First-principles data

orthorhombic Fe1 K2 Na1 O2 (Ibam) / r²SCAN / cell volume V (Z = 4): 429.6 Å³
tetragonal Hg5 S2 Te3 (I-4m2) / LDA / volume of the unit cell (20 atoms): 597.4 Å³
orthorhombic Au1 Hf1 In1 O5 (P2_12_12_1) / r²SCAN / unit cell volume (32 atoms): 436.8 Å³ / volume per atom: 13.65 Å³
triclinic Al1 O1 P1 S3 (P1) / LDA / cell volume V: 117.5 Å³ / number of atoms in the cell: 6
rhombohedral Li2 Si1 (R-3m) / MACE-MPA-0 (machine-learned potential) / unit cell volume (hexagonal axes): 306.7 Å³ / number of atoms in the cell: 18 / volume per atom: 17.04 Å³
tetragonal Ag1 Ga1 Zr4 (I422) / PBEsol / conventional cell volume: 241.2 Å³ / number of formula units Z: 2 / volume per atom: 20.10 Å³
RbSr2TaO5 (Immm) / r2SCAN+D3(BJ)-ATM / unit-cell volume: 287.2 Å³ / number of formula units Z: 2
hexagonal Ca2 Rh12 Sb7 (P-6) / r²SCAN / unit cell volume: 381.4 Å³ / number of formula units Z: 1